First-principles data

According to r2SCAN, Si(110)/CoSi2(110) heterointerface with Ga atoms occupying Si sites (1.59·10¹⁴ at./cm²) (remark: an idealized interface; this method failed its lab check) has an electron SBH of 0.44 eV and a p-type SBH of 0.34 eV.

At the r2SCAN level, hexagonal Bi2CrSc6 (P-62m, No. 189) (remark: metallic, and in good metals electrons carry most of the heat) shows a B/G of 1.49, a vl of 4.62 km s⁻¹, a S-wave velocity VS of 2.75 km s⁻¹, an average elastic wave velocity vm of 3.05 km s⁻¹, a Debye temperature (ΘD) of 315 K and a minimum lattice thermal conductivity κ_min of 0.68 W/m·K.

At the DD-RSH-CAM level, an interstitial hydrogen atom in orthorhombic InSiP3 (Pnma, No. 62) shows a (+1/-1) thermodynamic transition level above the valence band edge of 0.33 eV and a (+1/-1) thermodynamic transition level below the conduction band edge of 0.13 eV.

According to r2SCAN, orthorhombic InAg2Mg6 (Immm, No. 71) has an average Bader charge of Mg of 1.34 e, an average Bader charge of Ag of -2.67 e and an average Bader charge of In of -2.72 e.

According to optB88-vdW, InGa2P2As (I-4m2) (+3.6% biaxial strain in the (001) plane) (remark: doubtful: the gap is so narrow that the bands may be crossed or inverted) has a calculated band-gap energy of 0.04 eV.

At the rVV10 level, monoclinic WZrSe2Te2 (P2/m, No. 10) shows a V/N of 25.9 Å³ per atom.

At the r²SCAN+rVV10 shifted to the HSE06 gap level, monoclinic C8H16HgN6S2 (C2/c, No. 15) shows a static index of refraction (electronic only) of 1.73, a high-frequency dielectric constant of 2.99, a refractive index at a wavelength of 589 nm of 1.77, a long-wavelength birefringence of 0.182, a Δn(589 nm) of 0.191 and a Vd of 28.

According to r2SCAN, monoclinic Al9Rh3La2 (C2/c, No. 15) has a g(EF) of 0.39 per eV per atom.

According to r2SCAN, trigonal VTaBaO6 (P3, No. 143) has a Ta quadrupolar coupling constant CQ (absolute value) of 966 MHz, a maximum tantalum nuclear quadrupole resonance (NQR) frequency of 207 MHz, an EFG tensor eigenvalue Vzz for V of 0.36 ×10²¹ V/m², an EFG asymmetry parameter η at the V site of 0.00, a V quadrupolar coupling constant CQ (absolute value) of 0.451 MHz and a maximum vanadium nuclear quadrupole resonance (NQR) frequency of 0.097 MHz.

According to r²SCAN+rVV10, orthorhombic RuI3Cl (Cmcm, No. 63) has a me* along c of 0.71 mₑ, an electron effective mass along b of 0.82 mₑ and an electron effective mass along a of 1.5 mₑ.

According to r²SCAN+rVV10, monoclinic PuAgNaCl5 (C2/c, No. 15) has a NN Ag–Cl separation of 2.56 Å, a NN Na–Cl separation of 2.65 Å and a NN Pu–Cl separation of 2.69 Å.

At the r²SCAN+U+rVV10 level, tetragonal CuO (I41/acd, No. 142) shows a formation energy per atom of -0.77 eV/atom. Experimentally, CuO (monoclinic, C2/c) has a formation enthalpy of -157.3 kJ/mol.

At the r2SCAN level, tetragonal Ga2RhV (P4/mmm, No. 123) shows a crystallographic density Dx of 8.62 g/cm³, a signed distance to the hull of all other phases (positive above) of 75 meV per atom, an E_coh of 4.39 eV/atom and a N(EF) of 0.67 per eV per atom.

According to MACE-MPA-0 (machine-learned potential), tetragonal SnDyO (P4/nmm, No. 129) (remark: not the ground state) has a formation energy per atom of -2.30 eV/atom.

At the r²SCAN shifted to the HSE06 gap + SOC level, KTlB2Br8 (R-3) shows a direct absorption edge (α = 1 μm⁻¹) of 4.92 eV, a calculated onset–gap separation (E_onset − E_gap) of 0.06 eV, a direct absorption edge (α = 10 μm⁻¹) of 5.08 eV, a 589 nm absorption coefficient due to k-conserving transitions of 0.00 per μm and an ideal solar cell efficiency η (thickness L = 0.5 μm, direct absorption) of 0.0 %.

At the r²SCAN+rVV10 level, LaAlN2 (I-42d) shows a dn_avg/dP of 2.00 10⁻³ per GPa, a max. stress optical coefficient (SOC) of 8.36 per TPa, a maximum acousto-optical figure of merit n⁶p²/(ρv³) for longitudinal sound waves of 1.75 10⁻¹⁵ s³/kg and a Brillouin figure (n⁷p²/ρv)_max of 109 10⁻⁹ m² s/kg.